First-principles data

When ScHfPb (P4/nmm) is calculated with PET-MAD-S 1.6 (machine-learned potential), the lowest optical phonon at the zone centre (negative if imaginary) is 58.89 cm⁻¹.